Crystal; Symmetry; System; Method; Result
Ag2In2TeSe3; C2; N on Se's site, site 2b at 0 0.76 0.5; DD-RSH-CAM; "ε(0/-) − Ev 0.17 eV; Ec − ε(0/-) 1.09 eV"
Ni5GeAs2; Immm; -; DFT (r2SCAN); "unscreened Drude plasma frequency ħω_p 4.00 eV; lowest principal unscreened plasma frequency 3.40 eV; lowest plasmon frequency 19.23 eV; LSPR quality factor −ε′/ε″ (λ = 633 nm) 0.36; fraction of incident sunlight absorbed by an opaque specimen 38 %; daylight transmission at 10 nm thickness 30 %"
BaCuGa; P63/mmc; spin-orbit: if heavy; anisotropic Eliashberg theory in r²SCAN; anisotropic Eliashberg Tc with the r2SCAN functional (incl. SOC correction, if any) 2.4 K
orthorhombic LuFeSi; No. 62; -; PET-OMat-S (machine-learned potential); "isotropic shear modulus μ (Hill approximation) 65.06 GPa; Young's modulus (Voigt–Reuss–Hill average) 165.8 GPa; Poisson's ratio (Hill) 0.274; vL (polycrystal) 4.807 km/s; polycrystalline transverse sound velocity 2.682 km/s; elastic-constant Debye temperature TD 354.0 K"
InGaSe3; C2/m; sheet, 2 layers; rVV10; electron band mass 0.14 m0
Ta3Nb3Au; P-1; -; DFT (r2SCAN); "plasma energy ħω_p 2.80 eV; rms band velocity at the Fermi level 2.49 ×10⁵ m/s; ρ0 × λ 17.1 ×10⁻¹⁶ Ω m²; ħω_p,min 2.53 eV; largest principal plasma frequency 2.98 eV; resistivity scaling figure of merit ρλ for the best axis 15.5 ×10⁻¹⁶ Ω m²"
AgCuGa2Te2Se2; C2; N on Te's site, in the growth that favours it most; r²SCAN+rVV10 with HSE06 band edges; "ΔEf(q = 0) with the Fermi energy at the VBM 2.72 eV; ΔEf(q = -1) with the Fermi energy at the VBM 2.76 eV"
monoclinic BeSnAsP; No. 9; at 600 K; DFT (r2SCAN); "median free path of the heat carriers 180 nm; median vg of heat-carrying phonons 2.7 km/s; median lifetime of heat-carrying phonons 56 ps"